Simulation summary

Ir6RhCo [P4/mmm, No. 123]; r2SCAN; states at the Fermi level: 0.78 per eV per atom
In2Pt3Pd3 [Pmmm, No. 47]; r2SCAN; states at the Fermi level: 0.76 per eV per atom
Ni2TiZr2 [P4/mbm, No. 127]; r2SCAN; states at the Fermi level: 1.02 per eV per atom
InCuAg2 [I-4m2, No. 119]; r2SCAN; states at the Fermi level: 0.27 per eV per atom
Rh3Se2 [C2/c]; r2SCAN; states at the Fermi level: 0.65 per eV per atom
SnPdSc [P-62m, No. 189]; r2SCAN; states at the Fermi level: 0.59 per eV per atom
Pd12ScY3 [P4/mmm, No. 123]; r2SCAN; states at the Fermi level: 0.40 per eV per atom
Zn2La [P63/mmc, No. 194]; r2SCAN; states at the Fermi level: 0.45 per eV per atom
Ga12FeSc4 [Im-3m, No. 229]; r2SCAN; states at the Fermi level: 0.31 per eV per atom
Al3Ag2Y2 [C2/m, No. 12]; r2SCAN; states at the Fermi level: 0.38 per eV per atom
La2Ga3Si2 [C2/m]; r2SCAN; states at the Fermi level: 0.34 per eV per atom
SnY2Si [Amm2, No. 38]; r2SCAN; states at the Fermi level: 0.46 per eV per atom
Au2IrRuLa6 [P21/c, No. 14]; r2SCAN; states at the Fermi level: 0.80 per eV per atom
IrPd2Al8 [C2/m]; r2SCAN; states at the Fermi level: 0.23 per eV per atom
Ga2ZnFe5 [I4/mmm, No. 139]; r2SCAN; states at the Fermi level: 0.43 per eV per atom
GaRh2NiSc4 [R-3m, No. 166]; r2SCAN; states at the Fermi level: 0.53 per eV per atom
Mn2CrTi [Fm-3m, No. 225]; r2SCAN; states at the Fermi level: 0.89 per eV per atom
SnRh2Sc6 [Immm, No. 71]; r2SCAN; states at the Fermi level: 0.73 per eV per atom
SnCu5La12 [Immm, No. 71]; r2SCAN; states at the Fermi level: 0.96 per eV per atom
HfZr2Ni2Rh2As4 [Pm]; r2SCAN; states at the Fermi level: 0.68 per eV per atom
Pd14GaTe [Amm2]; r2SCAN; states at the Fermi level: 1.02 per eV per atom
Zn2Rh3Mg3B [P-62m, No. 189]; r2SCAN; states at the Fermi level: 0.23 per eV per atom
ErTiGe [P4/nmm]; r2SCAN; states at the Fermi level: 0.39 per eV per atom
Cu2RhMg [F-43m, No. 216]; r2SCAN; states at the Fermi level: 0.23 per eV per atom